Calculated properties

- cinnabar (HgS) (space group P3221): PET-OMat-S (machine-learned potential) volume of the conventional unit cell (Z = 3) 166.5 Å³